Computed values

PET-OMAD-S (machine-learned potential) gives Pb2SnSe3 (#63) a unit cell volume (Z = 4) of 666.3 Å³.
PBE predicts that hcp titanium has a unit cell volume (2 atoms) of 34.82 Å³.
PBEsol gives La2ZnTiO6 (Fm-3m) a unit cell volume of 478.5 Å³ and a number of atoms in the cell of 40.
r²SCAN gives Zr3Ti2AlSi2N (#63) a unit cell volume of 577.1 Å³ and a number of formula units Z of 4.
HSE06+D3 gives KPb2Cl5 (potassium lead chloride) (#14) (remark: it relaxed far from the starting structure) a unit cell volume of 850.9 Å³ and a number of formula units Z of 4.
PBEsol predicts that SrYF5 (#123) has a unit cell volume (Z = 1) of 89.67 Å³.
PBEsol predicts that BaZn2Si (#63) has a unit cell volume (16 atoms) of 352.3 Å³.
r²SCAN gives K8Sb2S9 (P-3m1) a unit cell volume of 728.3 Å³ and a number of formula units Z of 1.
PET-OMAD-S (machine-learned potential) gives Ga3As2Sb (Imm2) a unit cell volume of 294.0 Å³ and a number of atoms in the cell of 12.
PBE gives half-Heusler MgPtSb (#216) a unit cell volume (12 atoms) of 255.9 Å³.
revPBE predicts that alpha-strontium phosphate (#166) has a unit cell volume (hexagonal axes) of 535.1 Å³ and a number of atoms in the cell of 39.
r²SCAN gives corundum-type Mg4Ta2O9 (#165) a unit cell volume of 322.8 Å³, a number of formula units Z of 2 and a volume per atom of 10.76 Å³.